Simulation summary

- K2AgPu3O12 in C2/m: r²SCAN electron DOS effective mass 3.1 m_0, effective DOS Nc (T = 300 K) 1.4e+20 per cm³, spacing of the two lowest conduction bands in the spin channel of the CBM 0.09 eV, hole mass 6.4 m_0, density of states effective mass of holes 7.0 m_0, valence-band effective DOS at 300 K 4.6e+20 per cm³
- RbKGeSeS2 in C2/m: r2SCAN+rVV10 electron DOS effective mass 1.0 m_0, effective DOS Nc (T = 300 K) 2.6e+19 per cm³, gap to the next-higher conduction band 0.80 eV, hole mass 2.0 m_0, density of states effective mass of holes 2.1 m_0, valence-band effective DOS at 300 K 7.7e+19 per cm³
- La7TcBr12 in R-3: r2SCAN+rVV10 electron DOS effective mass 2.1 m_0, effective DOS Nc (T = 300 K) 7.4e+19 per cm³, spacing of the two lowest conduction bands in the spin channel of the CBM 0.10 eV, hole mass 0.64 m_0, density of states effective mass of holes 2.6 m_0, valence-band effective DOS at 300 K 1.1e+20 per cm³
- K2MnCl2F4 in I4/mmm: r2SCAN+U electron DOS effective mass 2.0 m_0, effective DOS Nc (T = 300 K) 7.1e+19 per cm³, spacing of the two lowest conduction bands in the spin channel of the CBM 1.01 eV, energy of the opposite-spin conduction band minimum above the CBM 1.70 eV, hole mass 8.4 m_0, density of states effective mass of holes 7.4 m_0
- Na4PdGeO6 in C2: r²SCAN electron DOS effective mass 6.1 m_0, effective DOS Nc (T = 300 K) 3.8e+20 per cm³, gap to the next-higher conduction band 0.29 eV, hole mass 6.5 m_0, density of states effective mass of holes 9.4 m_0, valence-band effective DOS at 300 K 7.3e+20 per cm³
- Ra2AlAmO5 in P21: r²SCAN electron DOS effective mass 10 m_0, effective DOS Nc (T = 300 K) 8e+20 per cm³, spacing of the two lowest conduction bands in the spin channel of the CBM 0.00 eV, energy of the opposite-spin conduction band minimum above the CBM 0.82 eV, density of states effective mass of holes 21 m_0, valence-band effective DOS at 300 K 2.4e+21 per cm³
- Sr3MnSnO7 in I4mm: r2SCAN+U electron DOS effective mass 1.1 m_0, effective DOS Nc (T = 300 K) 2.9e+19 per cm³, spacing of the two lowest conduction bands in the spin channel of the CBM 1.29 eV, hole mass 3.1 m_0, density of states effective mass of holes 4.8 m_0, valence-band effective DOS at 300 K 2.6e+20 per cm³
- Fe3Ge2O8 in P21/c: r2SCAN+U electron DOS effective mass 7.7 m_0, effective DOS Nc (T = 300 K) 5.3e+20 per cm³, spacing of the two lowest conduction bands in the spin channel of the CBM 0.00 eV, energy of the opposite-spin conduction band minimum above the CBM 0.09 eV, hole mass 44 m_0, density of states effective mass of holes 15 m_0